First-principles data

crystal, space group, case, method, result
PtAu4, I4/m, -, DFT-r2SCAN, E_form 0.02 eV atom⁻¹
BeTe, F-43m, temperature: 300, DFT-HSE06, HSE06 κph(300 K) along the crystallographic c axis from the Peierls–Boltzmann equation 87.28 W/mK
LaY2Bi3, P-3m1, -, r2SCAN+rVV10, NN Y–Bi separation 3.17 angstrom; NN La–Bi separation 3.28 angstrom
BaMgSbF, P4/nmm, (102) surface, DFT-r2SCAN, surface energy σ 0.47 J/m2
KLu(SO4)2, R-3, -, r2SCAN shifted to the HSE06 gap, no(589 nm) 1.61; c-axis refractive index at 589 nm 1.63
K4H3F, I4/mmm, pressure: 1.5 GPa, DFT-PBEsol, "softest optical mode frequency at q = 0 (negative if unstable) 87.22 1/cm; ε∞ (isotropic average) 2.660; n_avg (long-wavelength limit, mean over directions) 1.631; birefringence (ne − no) -0.005"
ordered Ta1.5Nb0.5W, P4/mmm, -, SevenNet-0 (machine-learned potential), softest optical mode frequency at q = 0 (negative if unstable) 56.22 1/cm
LaScGa6, P4/mmm, -, DFT-r2SCAN, imaginary part of the interband dielectric function at 0.5 eV 86; imaginary part of the interband dielectric function at 0.75 eV 41; imaginary part of the interband dielectric function at 1 eV 34; imaginary part of the interband dielectric function at 1.25 eV 41; imaginary part of the interband dielectric function at 1.5 eV 43; imaginary part of the interband dielectric function at 2 eV 31